DFT results

At the r2SCAN level, TbFeB [No. 62] shows a bulk modulus B of 94 GPa.

At the r2SCAN level, CrB-type CaSi [No. 63] shows an average on-site force constant of Ca of 74 N/m and an average on-site force constant of Si of 111 N/m.

According to r2SCAN, Hf₄N₃ [No. 139] has a DOS at EF of 0.42 per eV per atom.

According to PET-MAD-S 1.6 (machine-learned potential), PdPtCl₆ [No. 148] has a C44 of 13.73 GPa, a ν (Hill average) of 0.338, a longitudinal sound speed in the polycrystalline material of 3.632 km/s, a transverse acoustic velocity vT in polycrystalline form of 1.795 km/s and a θD from the mean sound velocity of 216.4 K.

At the r2SCAN level, Ba₂CaSbO₆ [No. 148] shows a ΔHf of -2.54 eV per atom.

At the HSE06 level, a neutral Sc-site vacancy (site 2 of 2) in Sc₃In₃Ga₂N₈ [No. 10] (cell size N_atoms = 32) (remark: doubtful) shows a calculated widest gap in the density of states around EF of 1.312 eV.

According to r2SCAN with HSE06 band edges, F on O's site in Na4MgTeO6 [C2] (site 4c at 0.24 0.35 0.71, in the growth that favours it most) has a formation energy E_f of the defect with charge +1 for a Fermi level at the top of the valence band of -1.80 eV, a formation energy E_f of the defect with charge 0 for a Fermi level at the top of the valence band of 1.53 eV and a formation energy E_f of the defect with charge -1 for a Fermi level at the top of the valence band of 5.26 eV.

According to r2SCAN+rVV10, Fm-3m Ag(110) on Ia-3 Lu2O3(110) has a shortest interatomic distance across the interface of 2.34 angstrom and an interface dipole potential step ΔV of 1.35 eV.

At the HSE06 level, a C-site vacancy complexed with H at an interstitial site in 3C-SiC [No. 216] (remark: the atom fills the vacancy) shows an association energy (positive = bound) for Fermi level at the valence band maximum of 0.80 eV.

At the r2SCAN+U level, Sr₂CuRuO₆ [No. 87] shows a magnitude of the Cu quadrupole coupling constant of 94.6 MHz, a frequency of the uppermost Cu NQR line of 47.3 MHz, an electric field gradient Vzz at Ru of -5.94 ×10²¹ V/m², a Ru quadrupolar asymmetry parameter ηQ of 0.00, a magnitude of the Ru quadrupole coupling constant of 66.0 MHz and a frequency of the uppermost Ru NQR line of 19.8 MHz.

At the r2SCAN with HSE06 band edges level, Cu vacancy in Cu2HfTe3 [C2/m] (site 4i at 0.29 0 0.58) shows a (-/0) thermodynamic transition level above the valence band edge of 0.02 eV and a (-/0) thermodynamic transition level below the conduction band edge of 0.53 eV.

At the r2SCAN + SOC level, holes in DyAgTe₂ [No. 113] (remark: The undoped crystal's own electrons and holes change the coefficient by 10 μV/K or more up to 10¹⁸ per cm³ at 900 K, and the second set's often at heavier doping and lower temperature too. Those values hang on the gap, and on giving electrons and holes the same relaxation time. r2SCAN usually makes a gap too narrow. In the DFT code and without spin-orbit coupling, HSE06 gives these bands a gap of 1.42 eV) shows a maximum power factor per unit relaxation time (PF/τ) for Seebeck magnitudes ≥ 100 μV/K at 300 K of 5.9 ×10¹⁰ W/(m K² s) and a maximum power factor per unit relaxation time (PF/τ) for Seebeck magnitudes ≥ 100 μV/K at 600 K of 21 ×10¹⁰ W/(m K² s).

At the r2SCAN level, La₂O₂(O₂) [No. 71] shows a mean atomic volume of 16.5 Å3/atom.

At the PBE0-1/3 level, Cd substituting for Ga (4-fold site) in Ca2Ga2O5 [Ima2] (25% Cd) shows a largest on-site spin moment of 0.245 Bohr magnetons.

At the r2SCAN with HSE06 band edges level, Al on the Ge site in Y₃CuGeS₇ [No. 173] (at the allowed chemical potentials that minimize its formation energy) (remark: further charges may be stable) shows a formation energy E_f of the defect with charge 0 for a Fermi level at the top of the valence band of 0.89 eV and a formation energy E_f of the defect with charge -1 for a Fermi level at the top of the valence band of 1.25 eV.

According to r2SCAN shifted to the HSE06 gap, Cs₃Cu₅O₄ [No. 14] has an energy at which direct absorption first reaches 1 per micrometre of 3.32 eV, a calculated absorption edge offset above Eg of 0.22 eV, an energy at which direct absorption first reaches 10 per micrometre of 3.63 eV, a direct absorption coefficient at 589 nm of 0.00 per μm and a theoretical maximum power conversion efficiency of a 0.5 μm thick solar cell from direct absorption of 2.1 %.

According to optB88-vdW, TiTa₂NbS₈ [No. 10] (+1.8% [100]/[001] shear strain) has a calculated band gap of 0.00 eV.

At the MGGAC level, SiSeS [No. 10] shows a calculated minimum direct band gap of 1.695 eV.

According to r2SCAN+rVV10, SnGeS₂ [No. 26] (T/K = 600) has a median vg (heat carriers, lowest-κ direction) of 1.6 km/s and a median phonon lifetime (heat-carrying modes, minimum-κ direction) of 7.5 ps.

At the r2SCAN level, ScGaO₃ [No. 194] shows a magnitude of the Ga quadrupole coupling constant of 16.5 MHz and a frequency of the uppermost Ga NQR line of 8.23 MHz.

According to r2SCAN, Zr₇Ni₃ [No. 186] has a ħω_p (intraband, unscreened) of 1.49 eV, a lowest plasmon energy of 16.33 eV, a plasmonic quality factor −ε1/ε2 at 633 nm of 0.18, an αs (opaque sample) of 39 %, a luminous transmittance of a 10 nm thick film of 22 % and a spectral width of the hyperbolic regime of 0.00 eV.

At the anisotropic Eliashberg theory in r2SCAN level, Tm₅Pb₃Ge [No. 193] shows a Tc within anisotropic Migdal-Eliashberg theory at the r2SCAN level of 0.5 K.

At the r2SCAN level, Al- or Ga-site Zn at the Al₀.₂₅Ga₀.₇₅As-on-GaAs(001) interface (1.56 x 10^14 cm^-2) shows a segregation energy from bulk GaAs of 0.02 eV, a segregation energy from bulk Al₀.₂₅Ga₀.₇₅As of -0.05 eV and an impurity transfer energy from bulk GaAs to bulk Al₀.₂₅Ga₀.₇₅As of 0.07 eV.

At the r2SCAN level, CaAl₂P₂ [No. 194] shows a highest phonon frequency ω_max of 450 cm-1, a mean phonon frequency of 255 cm-1, a Debye temperature from the mean lattice vibrational frequency of 490 K, a largest gap in the phonon spectrum of 0 cm-1, a zero-point vibrational energy (ZPVE) of 47.5 meV/atom and a cv at 298 K of 0.696 J g⁻¹ K⁻¹.

According to HSE06, Mg₃STe₂ [No. 164] has a lowest optical phonon frequency at Γ (imaginary shown as negative) of 66.03 cm-1.

At the r2SCAN level, BiZnO₃ [No. 146] (T/K = 300) shows a lattice thermal conductivity of 2.0 W/(m K), a monoisotopic lattice thermal conductivity of 2.0 W/(m K), a lattice contribution to the thermal conductivity with 100 nm grains of 1.6 W/(m K), a lattice thermal diffusivity of 0.72 mm²/s, a CV of 2.76 MJ/(m³ K) and a specific-heat-weighted anharmonic phonon linewidth in percent of frequency of 6.9.

At the r2SCAN level, La₂MgPt₃Zn₄ [No. 115] shows a CIE 1976 lightness of 79, a color coordinate a* of 2, a yellowness (b*) of 12 and a C* value in CIELAB color space of 12.

According to PBEsol, antipolar orthorhombic HfO₂ ([100] axis strained uniaxially by +2%) has an E_strained − E_unstrained of 4.370 meV/atom and a uniaxial tensile stress (negative in compression) of 6.715 GPa.

According to PBEsol, TiCoGe [No. 189] (biaxial ε∥ = +1.2%, (0001) plane) has an a of 6.159 angstrom, a lattice parameter c of 3.667 angstrom, a D_calc of 7.420 g/cm3, an average nearest-neighbour interatomic distance of 2.445 angstrom, a distance from titanium to the closest atom in its first coordination shell of 2.592 angstrom and a d_max from Ti to its first coordination shell of 3.174 angstrom. Experimentally, unstrained TiCoGe (Fe2P type, hexagonal, P-62m) has a = 6.222, c = 3.727 Å (X-ray diffraction).

According to r2SCAN, CaTa₂O₃(PO₄)₂ [No. 15] has a highest phonon frequency ω_max of 1214 cm-1, a highest zone-centre LO frequency of 1213 cm-1, a mean phonon frequency of 459 cm-1, a Debye temperature from the mean lattice vibrational frequency of 880 K, a largest gap in the phonon spectrum of 70 cm-1 and a zero-point vibrational energy (ZPVE) of 85.3 meV/atom.

At the r2SCAN level, Ba2InSi [Amm2] shows a rigidity modulus of 15.0 GPa, a Young's modulus E of 37.7 GPa, a Poisson ratio (ν) of 0.26, a D_calc of 4.70 g/cm3, a bulk modulus under hydrostatic loading of 25.0 GPa and an elastic anisotropy (universal index) of 0.87.

At the r2SCAN+rVV10 level, Ta₂MnCo₃ [No. 194] shows a ΔHf of -0.14 eV per atom.